DFT results

Task: estimate the r²SCAN result for CaSc₂Au₂ (space group P4/mbm).
Answer: interband part of Im ε(ω) at a photon energy of 3 eV 5.5 and interband part of Im ε(ω) at a photon energy of 5 eV 5.8

Task: estimate the r²SCAN result for Nb12GaSn3 (space group Pmmm).
Answer: interband part of Im ε(ω) at a photon energy of 0.5 eV 90, interband part of Im ε(ω) at a photon energy of 0.75 eV 55, interband part of Im ε(ω) at a photon energy of 1 eV 32, interband part of Im ε(ω) at a photon energy of 1.25 eV 36, interband part of Im ε(ω) at a photon energy of 1.5 eV 33 and interband part of Im ε(ω) at a photon energy of 2 eV 26

Q: What does r²SCAN give for Mg₈Pt₄B (space group Fd-3m)?
A: The interband part of Im ε(ω) at a photon energy of 0.5 eV is 94, the interband part of Im ε(ω) at a photon energy of 0.75 eV is 94, the interband part of Im ε(ω) at a photon energy of 1 eV is 61, the interband part of Im ε(ω) at a photon energy of 1.25 eV is 32, the interband part of Im ε(ω) at a photon energy of 1.5 eV is 28 and the interband part of Im ε(ω) at a photon energy of 2 eV is 20.

Q: What does r2SCAN+rVV10 give for CaRhBi₂ (space group P4/nmm)?
A: The interband part of Im ε(ω) at a photon energy of 3 eV is 7.3 and the interband part of Im ε(ω) at a photon energy of 5 eV is 7.0.